Computed values

| compound | space group | system | method | remark | result |
|---|---|---|---|---|---|
| NdMoO4Br | P-1 | Zr on Nd's site, site 2i at 0.1 0.36 0.23 | r2SCAN with HSE06 band edges | further charges may be stable | unpaired electron count excluding 4f shells at charge +1 0.00; unpaired electron count excluding 4f shells at charge 0 1 |
| BaZr4(PO4)6 | R-3 | Tm on Ba's site | r2SCAN with HSE06 band edges | - | unpaired electron count excluding 4f shells at charge +1 0.00; unpaired electron count excluding 4f shells at charge 0 1; unpaired electron count excluding 4f shells at charge -1 0.00 |
| KTbS2 | R-3m | thulium atom occupying a terbium lattice site | r2SCAN+rVV10 with HSE06 band edges | - | unpaired electron count excluding 4f shells at charge +1 1; unpaired electron count excluding 4f shells at charge 0 0.00 |
| Cu2GaAlO4 | P-3m1 | Ho on Cu's site | r2SCAN with HSE06 band edges | further charges may be stable | unpaired electron count excluding 4f shells at charge +2 0.00; unpaired electron count excluding 4f shells at charge +1 1; unpaired electron count excluding 4f shells at charge 0 0.00 |
| CsSmSiS4 | P212121 | samarium antisite on the cesium site | r2SCAN+rVV10 with HSE06 band edges | further charges may be stable | unpaired electron count excluding 4f shells at charge +2 0.00; unpaired electron count excluding 4f shells at charge +1 1; unpaired electron count excluding 4f shells at charge 0 0.00 |
| leiteite zinc metaarsenite | - | dysprosium atom occupying a zinc lattice site | r2SCAN+rVV10 with HSE06 band edges | - | unpaired electron count excluding 4f shells at charge +1 0.00; unpaired electron count excluding 4f shells at charge 0 1; unpaired electron count excluding 4f shells at charge -1 0.00 |
| Sr6Sc2Al4O15 | C2 | praseodymium atom occupying a strontium lattice site, at (0, 0.94, 0.5) on the 2b Wyckoff position | r2SCAN with HSE06 band edges | - | unpaired electron count excluding 4f shells at charge +1 0.00; unpaired electron count excluding 4f shells at charge 0 1; unpaired electron count excluding 4f shells at charge -1 0.00 |
| P-phase copper(I) tetrathiomolybdate | - | thulium atom occupying a copper lattice site | r2SCAN+rVV10 with HSE06 band edges | further charges may be stable | unpaired electron count excluding 4f shells at charge +2 0.00; unpaired electron count excluding 4f shells at charge +1 1; unpaired electron count excluding 4f shells at charge 0 2 |